{"compound": "monoclinic zirconium tetrachloride", "space_group": "P2/c, No. 13", "method": "PBE+D3(BJ)", "remark": "doubtful", "volume of the conventional unit cell (10 atoms) [Å³]": 272.4}
{"compound": "tetragonal TlHgCa3", "space_group": "I4mm, No. 107", "method": "r²SCAN", "volume of the conventional unit cell [Å³]": 305.7, "number of formula units Z": 2}
{"compound": "cubic dicobalt silicide", "space_group": "Fm-3m, No. 225", "method": "RPBE", "volume of the conventional unit cell (Z = 4) [Å³]": 150.7}
{"compound": "Li2MgCl4", "space_group": "Cmmm", "method": "GGA-PBEsol", "volume of the conventional unit cell (Z = 2) [Å³]": 266.6, "volume per atom [Å³]": 19.04}
{"compound": "trigonal CuAl2", "space_group": "P-3m1, No. 164", "method": "GGA-PBEsol", "volume of the conventional unit cell (Z = 1) [Å³]": 42.97, "volume per atom [Å³]": 14.32}
{"compound": "orthorhombic HgSrBaSb2", "space_group": "Cmc21, No. 36", "method": "r²SCAN", "volume of the conventional unit cell [Å³]": 711.0, "number of atoms in the cell": 20}
{"compound": "tetragonal WZr8", "space_group": "I4/mmm, No. 139", "method": "HSEsol", "volume of the conventional unit cell [Å³]": 389.8, "number of atoms in the cell": 18}
{"compound": "monoclinic Ga4Se3S", "space_group": "Cm, No. 8", "method": "PET-OMAD-S+D3(BJ) (machine-learned potential)", "volume of the conventional unit cell (16 atoms) [Å³]": 354.8, "volume per atom [Å³]": 22.18}